Computed values

1. CdNiS2 [P3m1]: SevenNet-0 (machine-learned potential) conventional cell volume 81.11 Å³, number of formula units Z 1, volume per atom 20.28 Å³
2. TiAu2Zn [Fm-3m]: GGA-PBEsol unit-cell volume 254.2 Å³, number of atoms in the cell 16
3. Sc6Sn2C [Fm-3m]: mBEEF conventional cell volume 745.7 Å³, number of atoms in the cell 36
4. U2Co3Si [P63/mmc]: CHGNet 0.3.0 (machine-learned potential) unit cell volume 171.5 Å³, number of formula units Z 2, volume per atom 14.29 Å³
5. anglesite (lead sulfate): PBE0 unit-cell volume (Z = 4) 330.2 Å³
6. Ce3Pt3Sb4 [I-43d]: r²SCAN unit cell volume (Z = 4) 950.0 Å³
7. Na2TlAs [Fm-3m]: r²SCAN volume of the unit cell (Z = 4) 378.7 Å³
8. Ta4Si [Cmcm]: r²SCAN volume of the conventional unit cell (20 atoms) 346.0 Å³
9. RbNbO3 (rubidium niobate) [P4mm]: r²SCAN unit cell volume (5 atoms) 81.05 Å³
10. Pt2PdMn3 [P3m1]: r²SCAN (remark: not the ground state) conventional cell volume 91.48 Å³, number of formula units Z 1
11. Mg3SnO [Pm-3m]: LDA cell volume V 79.00 Å³, number of atoms in the cell 5
12. LaYCu4Si4 [Cmmm]: vdW-DF3-opt2 conventional cell volume 324.1 Å³, number of formula units Z 2
13. Bi3SbTe6 [R-3m]: MACE-MPA-0+D3(BJ) (machine-learned potential) unit cell volume (hexagonal axes) 2002 Å³, number of formula units Z 6
14. MoAsP [P2/c]: r²SCAN unit-cell volume 380.9 Å³, number of atoms in the cell 24
15. TaWC2 [P3m1]: GGA-PBE unit-cell volume 54.10 Å³, number of formula units Z 1, volume per atom 13.52 Å³
16. La5Tl3 [I4/mcm]: PET-OMAD-S (machine-learned potential) unit cell volume 996.5 Å³, number of atoms in the cell 32
17. MgTiIrGa [F-43m]: MACE-MPA-0 (machine-learned potential) cell volume (Z = 4) 242.0 Å³
18. Ta5P6 [P63/mcm]: GGA-PBE unit cell volume 372.4 Å³, number of atoms in the cell 22, volume per atom 16.93 Å³
19. RuFeCoGa [P-42m]: MACE-MPA-0 (machine-learned potential) cell volume 205.3 Å³, number of formula units Z 4
20. Na2SrTiO4 [I-42m]: r2SCANh cell volume V 223.7 Å³, number of atoms in the cell 16, volume per atom 13.98 Å³
21. Sr2HfSnO6 [I4/m]: r²SCAN volume of the conventional unit cell 269.3 Å³, number of atoms in the cell 20
22. Hf5Be2P [I4/mcm]: r²SCAN unit cell volume 550.4 Å³, number of formula units Z 4
23. Mg8TiSi3S16 [Pm]: MACE-MPA-0+D3(BJ) (machine-learned potential) unit cell volume 547.2 Å³, number of atoms in the cell 28
24. CdNbVO6 [Amm2]: PET-OMAD-S+D3(BJ) (machine-learned potential) cell volume V 325.8 Å³, number of formula units Z 2
25. Bi4O4TeS [Cmmm]: GGA-PBEsol unit cell volume (20 atoms) 374.6 Å³
26. UAu2Al2 [P4/nmm]: r²SCAN volume of the unit cell (Z = 2) 199.5 Å³
27. BaRu2O5 [P-1]: r²SCAN volume of the unit cell 213.0 Å³, number of atoms in the cell 16
28. LiCuGa2Se2S2 [C2]: PET-OMat-S+D3(BJ) (machine-learned potential) unit cell volume 325.8 Å³, number of atoms in the cell 16
29. Li2CdSiSe2Te2 [C2]: GGA-PBEsol conventional cell volume 420.0 Å³, number of formula units Z 2
30. TlNbCl6 [C2/c]: r2SCAN+rVV10 cell volume 822.1 Å³, number of formula units Z 4
31. InGaAl4N2P4 [Cm]: r2SCANh cell volume V 417.9 Å³, number of atoms in the cell 24
32. SrCuP [P63/mmc]: HSE unit-cell volume 125.4 Å³, number of atoms in the cell 6